Q: What does DFT-LDA give for rocksalt strontium monoxide [Fm-3m, #225]?
A: The E_f is -3.08 eV per atom.
Experiment gives it a formation enthalpy of -592 kJ/mol (NaCl type, 298 K).

Task: estimate the r2SCANh result for chalcopyrite copper aluminium disulphide.
Answer: E_f -1.02 eV per atom

Task: estimate the r2SCAN meta-GGA result for Hg1 Pb1 S2 [P3m1, #156] (remark: doubtful: it includes the strain energy of another functional's geometry).
Answer: E_f -0.23 eV per atom

Task: estimate the r2SCAN meta-GGA result for ZrSe2S [P21/m].
Answer: E_f -1.31 eV per atom

Task: estimate the r2SCAN+rVV10 result for F6 Nb1 V1 [P21/c, #14].
Answer: E_f -3.20 eV per atom

Q: What does r2SCAN+rVV10 give for Cd1 Cs1 P1 [Cmcm, #63]?
A: The E_f is -0.34 eV per atom.

Task: estimate the GGA-PBEsol result for C2 N1 Ti2 V1 [I4mm, #107].
Answer: E_f -1.12 eV per atom

Task: estimate the r2SCAN meta-GGA result for Be17 Ta2 [R-3m, #166].
Answer: E_f -0.20 eV per atom